Calculated properties

Compound & Symmetry & Functional & Result \\
\hline
In2BP3 & I-4m2, no. 119 & PET-OMAD-S (machine-learned potential) & conventional cell volume 240.1 Å³; number of formula units Z 2 \\
Mn9Ir4Pd7 & P4mm, no. 99 & DFT (r2SCAN) & volume of the unit cell 285.8 Å³; number of atoms in the cell 20; volume per atom 14.29 Å³ \\
CdSc2O & R-3m & HISS & cell volume V (hexagonal axes) 198.9 Å³; number of formula units Z 3 \\
CdSb2 & I4_122, no. 98 & r2SCAN+rVV10 & unit cell volume 377.3 Å³; number of atoms in the cell 12 \\
Rb2Sb4S7 & P-1, no. 2 & r2SCAN+rVV10 & unit cell volume 787.0 Å³; number of formula units Z 2 \\
BaSrIn2P2 & P-3m1, no. 164 & DFT-PBEsol & volume of the unit cell 170.3 Å³; number of formula units Z 1 \\
RhPtAl2 & P4/mmm & DFT (r2SCAN) & volume of the unit cell 55.24 Å³; number of atoms in the cell 4 \\
Cs2MgI2Br2 & I4/mmm & DFT-PBEsol & unit cell volume (14 atoms) 545.3 Å³ \\
B2 TiRu & Pm-3m & PET-OMat (a learned potential that was trained on PBE), at its own relaxed structure and not DFT's & volume of the unit cell 29.24 Å³; number of atoms in the cell 2 \\
LaAgO3 & Pm-3m, no. 221 & MS-PBEl & cell volume (Z = 1) 67.99 Å³; volume per atom 13.60 Å³ \\
Hf3Si3N8 & P-6 & MACE-MPA-0 (machine-learned potential) & unit-cell volume (Z = 1) 187.8 Å³; volume per atom 13.42 Å³ \\
aluminum fluoride & R-3m, no. 166 & DFT (r2SCAN) & volume of the conventional unit cell (hexagonal axes, Z = 6) 322.1 Å³ \\
MnFeSc2O6 & Pc, no. 7 & DFT (r2SCAN) & volume of the conventional unit cell (Z = 2) 216.4 Å³; volume per atom 10.82 Å³ \\
Ca2La2MgTi3O12 & P-1, no. 2 & r2SCAN+rVV10 & conventional cell volume 233.0 Å³; number of formula units Z 1 \\
Hf4CO & Pmmm, no. 47 & DFT (r2SCAN) & unit-cell volume (24 atoms) 378.7 Å³ \\
L12 Fe3Pt & - & MACE-MPA-0 (machine-learned potential) & cell volume (4 atoms) 52.34 Å³ \\